{"formula": "SrLa2ZrO6", "sg": "R3, No. 146", "xc": "r2SCAN meta-GGA", "electron polaron coupling constant α": 2.43, "e⁻ polaron binding energy [meV]": 169, "electron effective mass including polaronic renormalisation [m_0]": 1.3, "Fröhlich coupling constant α for holes": 4.68, "hole-polaron binding energy E_b [meV]": 334, "effective longitudinal optical phonon frequency [meV]": 67}
{"formula": "Sr2Cu3O4I2", "sg": "I4/mmm", "xc": "r²SCAN+U", "absolute value of the nuclear quadrupole coupling constant of oxygen [MHz]": 5.06, "highest-frequency O NQR line [MHz]": 1.41, "EFG V_zz (I) [×10²¹ V/m²]": 12.1, "electric field gradient asymmetry η at the iodine nucleus": 0.00, "absolute value of the nuclear quadrupole coupling constant of iodine [MHz]": 201, "highest-frequency I NQR line [MHz]": 60.4}